| formula | space group | method | result |
|---|---|---|---|
| MgGaF5 | C2221 | r²SCAN | hole mass (along c) 8.0 m_e; hole mass (along a) 16 m_e; hole mass (along b) 42 m_e |
| C6H18N2O6S2Zn | C2/c | r²SCAN+rVV10 | hole mass (at 16° from c) 14 m_e |
| BSCl | Pnma | r²SCAN+rVV10 | hole mass (along b) 0.41 m_e; hole mass (along c) 7.7 m_e; hole mass (along a) 14 m_e |
| NaSr2AcO4 | P2/m | r²SCAN | hole mass (along [10−1]) 0.40 m_e; hole mass (at 2° from [101]) 13 m_e; hole mass (along b) 24 m_e |
| K2BaCdP2 | Pmc21 | r²SCAN+rVV10 | hole mass (along a) 0.71 m_e; hole mass (along c) 1.0 m_e; hole mass (along b) 20 m_e |
| Li2CaMnCl6 | R3 | r²SCAN+U | hole mass (in the ab plane) 10 m_e; hole mass (along c) 8.5 m_e |
| TlPbCoCl5 | C2/c | r²SCAN+U+rVV10 | hole mass (at 6° from c) 2.0 m_e; hole mass (at 6° from the normal to the bc plane) 5.8 m_e; hole mass (along b) 7.0 m_e |
| K3V2MoO8 | P-3m1 | r²SCAN+U | hole mass (in the ab plane) 1.8 m_e |
| Ba3Zr2Se7 | I4/mmm | r²SCAN+rVV10 | hole mass (in the ab plane) 1.2 m_e; hole mass (along c) 0.55 m_e |
| tetragonal YOF | - | r²SCAN | hole mass (in the ab plane) 1.3 m_e; hole mass (along c) 39 m_e |
| Ba2SeS6 | P-1 | r²SCAN+rVV10 | hole mass (along c) 1.2 m_e; hole mass (at 14° from [110]) 1.9 m_e; hole mass (at 13° from [1−10]) 16 m_e |
| LiNdGeO4 | Pbcn | r²SCAN | hole mass (along a) 2.4 m_e; hole mass (along c) 2.8 m_e; hole mass (along b) 25 m_e |
| CaBi2TiO6 | R3 | r²SCAN | hole mass (in the ab plane) 6.4 m_e; hole mass (along c) 7.0 m_e |
| Ba2SiTe2S2 | P21/m | r²SCAN+rVV10 | hole mass (along b) 0.34 m_e; hole mass (at 5° from c) 1.2 m_e; hole mass (at 5° from the normal to the bc plane) 2.1 m_e |
| K3NaCu2F9 | P-3m1 | r²SCAN | hole mass (in the ab plane) 15 m_e; hole mass (along c) 45 m_e |
| MnInF5 | C2/c | r²SCAN+U | hole mass (along a) 3.3 m_e; hole mass (along b) 8.3 m_e |